monolayer MoSSe (Se side down) on TiSe2 | r²SCAN+rVV10 | ideal work of separation (unrelaxed) 0.285 J m⁻² | interfacial spacing 3.461 Å | work function Φ of the contact 5.519 eV | vacuum-level shift ΔE_vac upon sheet adsorption 0.545 eV
monoclinic MoSnTe₄ (No. 8) | rVV10 | atomic volume 30 Å3/atom
rhombohedral GeInTe₃ (No. 148) | r²SCAN+rVV10 | slope of wavenumber versus pressure for the highest mode at the Brillouin zone centre 3.26 cm⁻¹ per GPa | mode Grüneisen parameter γi for the highest zone-centre optical mode 0.26 | pressure coefficient of the highest-frequency Raman mode 3.26 cm⁻¹ per GPa | minimum Grüneisen parameter of zone-center modes above 50 cm⁻¹ 0.06 | hydrostatic bulk modulus 23 GPa | highest Γ-point phonon frequency without LO–TO splitting 283 1/cm
amorphous Sb33Ag11S39Te17 | r²SCAN+rVV10 (remark: a learned potential made the glass; this method failed its lab check; its conductivities tend to be low) | κ at 300 K in the Allen-Feldman model 0.173 W/m·K | thermal diffusivity α at 300 K 0.124 mm²/s